cubic IrZn (space group Pm3̄m); DFT-r2SCAN; unit cell volume (Z = 1) 27.06 Å³